r2SCAN meta-GGA gives the molybdenum ruthenium boride MoRu2B4 (Immm, no. 71) a shear modulus of elasticity of 162 GPa, a Young's modulus of 417 GPa, a Poisson ratio (ν) of 0.29, a calculated density of 8.77 g cm⁻³, a bulk modulus B of 327 GPa and an elastic anisotropy (universal index) of 0.10.
r2SCAN meta-GGA predicts that the (110) facet of CuAlTeS (Cc, no. 9) has a surface energy per unit area of 0.43 J/m2.
HSE12s predicts that the (010) surface of CaZnAs (C2/m) (6.3 Å film) has a calculated band gap of 0.53 eV.
r2SCAN meta-GGA predicts that Ba2CuWO6 (I4/mmm) (at 300 K) has a frequency ω at which the normalized cumulative κL of 100 nm grains reaches 50% of 96 cm-1 and a frequency ω at which the normalized cumulative κL of 100 nm grains reaches 90% of 340 cm-1.